## RbO₃Br (R3m)
DFT (PBEsol) results
lowest zone-centre optic mode frequency (negative when imaginary): 74.79 cm-1

## SrMgSi (P-6m2)
PET-MAD-S 1.6 (machine-learned potential) results
lowest zone-centre optic mode frequency (negative when imaginary): 117.5 cm-1

## Ge₂Si (I4₁/amd), (001)-plane biaxial strain: +2%
DFT (PBEsol) results
lowest zone-centre optic mode frequency (negative when imaginary): 82.25 cm-1
average κ_L at 300 K: 47.35 W m⁻¹ K⁻¹
κ_lat ⊥ c at 300 K: 54.11 W m⁻¹ K⁻¹
isotropic average of the lattice thermal conductivity tensor at 300 K in the absence of isotopic disorder: 56.69 W m⁻¹ K⁻¹

## HfPt2Sn (Fm-3m)
DFT (PBEsol) results
lowest zone-centre optic mode frequency (negative when imaginary): 40.24 cm-1

## B1 magnesia, (001)-plane biaxial strain: -2.4%
DFT (PBEsol) results
lowest zone-centre optic mode frequency (negative when imaginary): 323.5 cm-1

## CuO (P42/mmc)
DFT (PBEsol) results
lowest zone-centre optic mode frequency (negative when imaginary): 175.9 cm-1

## rhombohedral elemental antimony (R-3m), (0001)-plane biaxial strain: -1%
DFT (PBE) results
lowest zone-centre optic mode frequency (negative when imaginary): 110.8 cm-1

## HfVMoC₂ (R3m)
DFT (PBEsol) results
lowest zone-centre optic mode frequency (negative when imaginary): 115.8 cm-1
phonon resistivity ρ_ph perpendicular to c at T = 300 K: 21.70 micro-ohm cm
c-axis electron-phonon resistivity at 300 K: 23.47 micro-ohm cm
λ: 0.324
electron MFP at 300 K: 8.086 nm